Calculated properties

## Ga2AlInO6 (R3)
PBEsol results
unit cell volume (hexagonal axes, 30 atoms): 302.4 Å³

## ZrVGe2 (P4/mmm, No. 123)
PBEsol results
unit cell volume (4 atoms): 70.90 Å³
volume per atom: 17.72 Å³

## Zr3SiO8 (I-42m)
r2SCAN+rVV10 results
cell volume V (24 atoms): 256.1 Å³

## Ca2La4Sn2AsN (I4/mmm, No. 139)
r²SCAN results
cell volume V: 599.4 Å³
number of formula units Z: 2

## LaY2Ag6Al6 (Fmmm, No. 69)
r²SCAN results
cell volume (60 atoms): 1229 Å³

## CaPd2Au4 (I4/mmm, No. 139)
MACE-MPA-0 (machine-learned potential) results
unit cell volume (Z = 2): 268.3 Å³

## ZnGaAlO4 (R3m)
PET-OMat-S (machine-learned potential) results
volume of the unit cell (hexagonal axes): 224.5 Å³
number of atoms in the cell: 21

## Sn3Ge5C2 (Imm2, No. 44)
MACE-MPA-0 (machine-learned potential) results
conventional cell volume: 426.8 Å³
number of formula units Z: 2

## MnAlO2(BO3) (P-1, No. 2)
r2SCAN+U results
conventional cell volume (Z = 2): 135.0 Å³

## RhAuPb4 (I422, No. 97)
PET-OMAD-S (machine-learned potential) results
cell volume: 280.5 Å³
number of formula units Z: 2
volume per atom: 23.38 Å³

## Lu5In (P4/mmm, No. 123)
HSE06 results
unit-cell volume (Z = 1): 173.8 Å³

## Mg3ZnS4 (P-43m, No. 215)
PET-MAD-S 1.6 (machine-learned potential) results
unit cell volume (8 atoms): 175.0 Å³